First-principles data

* AuSbSe [Pc]: hybrid DFT (HSE06) calculated least direct gap 0.75 eV, calculated band gap with spin-orbit coupling 0.58 eV, calculated least direct gap with spin-orbit coupling 0.63 eV
* Rb2As2P [Fmmm]: hybrid DFT (HSE06) calculated least direct gap 1.02 eV, calculated band gap with spin-orbit coupling 1.02 eV
* Ba2LuNbO6 [Fm-3m]: hybrid DFT (HSE06) calculated least direct gap 4.53 eV
* C$_{16}$H$_{10}$ClNO$_2$ [P$\bar{1}$]: hybrid DFT (HSE06) calculated least direct gap 3.37 eV, calculated band gap with spin-orbit coupling 3.35 eV
* NaNbO$_2$ [P6$_3$/mmc]: DFT (r2SCAN) calculated least direct gap 1.84 eV
* Sr$_2$CuO$_2$F$_2$ [I4/mmm]: hybrid DFT (HSE06) calculated least direct gap 3.25 eV
* CdSiP2 [I-42d]: hybrid DFT (HSE06) calculated least direct gap 1.98 eV, calculated band gap with spin-orbit coupling 1.97 eV [experiment: smallest direct gap = 2.71 eV (chalcopyrite, 90 K, thermoreflectance), band gap = 2.2 eV]
* Cs3HgF6 [P21/c]: hybrid DFT (HSE06) calculated least direct gap 1.53 eV, calculated band gap with spin-orbit coupling 1.55 eV
* C$_{10}$H$_{14}$O$_4$ [C2]: hybrid DFT (HSE06) calculated least direct gap 7.58 eV, calculated band gap with spin-orbit coupling 7.58 eV
* Sr$_6$ZrO$_8$ [Fm$\bar{3}$m]: GW (G₀W₀@r2SCAN) calculated least direct gap 5.94 eV, quasiparticle weight at valence top 0.76, quasiparticle weight at conduction bottom 0.85, calculated band gap with spin-orbit coupling 5.93 eV, calculated least direct gap with spin-orbit coupling 5.93 eV
* pseudo-scheelite CsReO$_4$: hybrid DFT (HSE06) calculated least direct gap 5.97 eV, calculated band gap with spin-orbit coupling 5.95 eV
* Rb$_3$BO$_3$ [P2$_1$/c]: hybrid DFT (HSE06) calculated least direct gap 4.18 eV, calculated band gap with spin-orbit coupling 4.18 eV
* SiSe$_2$ [I4/mcm]: GW (G₀W₀@r2SCAN) calculated least direct gap 3.40 eV, quasiparticle weight at valence top 0.78, quasiparticle weight at conduction bottom 0.80, calculated band gap with spin-orbit coupling 3.40 eV, calculated least direct gap with spin-orbit coupling 3.40 eV [experiment: SiSe2 (phase not stated): band gap = 2.4 eV]
* Sr$_3$Cr$_2$HfO$_9$ [C2]: hybrid DFT (HSE06) calculated least direct gap 2.43 eV, calculated band gap with spin-orbit coupling 2.43 eV
* ZnBeTe$_2$ [Pna2$_1$]: r2SCAN+rVV10 calculated least direct gap 2.30 eV, calculated band gap with spin-orbit coupling 2.01 eV
* SmMoO4F [P21/c]: hybrid DFT (HSE06) (remark: 4f levels left out) calculated least direct gap 5.44 eV, calculated band gap with spin-orbit coupling 5.32 eV
* Tl3ThF7 [Cm]: DFT (r2SCAN) calculated least direct gap 4.71 eV, calculated band gap with spin-orbit coupling 4.35 eV
* RbLiFe2Br8 [C2/m]: hybrid DFT (HSE06) calculated least direct gap 2.94 eV
* Ba$_3$Ca$_2$Si$_2$N$_6$ [C2/c]: hybrid DFT (HSE06) calculated least direct gap 2.77 eV
* ZrAs$_2$O$_7$ [C2/c]: hybrid DFT (HSE06) calculated least direct gap 6.10 eV, calculated band gap with spin-orbit coupling 6.01 eV
* Pm(SeO$_3$)Cl [Pnma]: hybrid DFT (HSE06) (remark: 4f levels left out) calculated least direct gap 6.10 eV
* gamagarite (Ba$_2$FeV$_2$O$_8$(OH)): hybrid DFT (HSE06) calculated least direct gap 3.96 eV
* MgAs$_2$O$_6$ [P$\bar{3}$1m]: hybrid DFT (HSE06) calculated least direct gap 5.41 eV, calculated band gap with spin-orbit coupling 5.29 eV
* NaBr$_3$ [Pnma]: r2SCAN+rVV10 calculated least direct gap 2.42 eV
* Cs$_2$SrCaSb$_2$ [P$\bar{4}$m2]: hybrid DFT (HSE06) calculated least direct gap 2.27 eV, calculated band gap with spin-orbit coupling 2.09 eV, calculated least direct gap with spin-orbit coupling 2.13 eV
* argyrodite Ag$_8$GeS$_6$: HSEsol calculated least direct gap 1.47 eV [experiment: band gap = 1.39 eV (single crystal, photocurrent quantum yield spectra)]
* Rb3NaU3S8 [R-3m]: r2SCAN+rVV10 calculated least direct gap 0.60 eV, calculated band gap with spin-orbit coupling 0.43 eV
* Dy2CdS4 [Fd-3m]: hybrid DFT (HSE06) (remark: 4f levels left out) calculated least direct gap 2.02 eV [experiment: band gap = 2.5 eV (spinel, another study gives 1.20 eV)]
* C26H22N4O2 [P-1]: hybrid DFT (HSE06) calculated least direct gap 2.84 eV, calculated band gap with spin-orbit coupling 2.84 eV
* C$_{24}$H$_{32}$N$_8$O$_6$S$_2$ [P$\bar{1}$]: hybrid DFT (HSE06) calculated least direct gap 4.42 eV, calculated band gap with spin-orbit coupling 4.42 eV
* GdYS2F2 [P4mm]: DFT (r2SCAN) calculated least direct gap 1.75 eV
* Rb2Cr2O7 [C2/c]: hybrid DFT (HSE06) calculated least direct gap 4.32 eV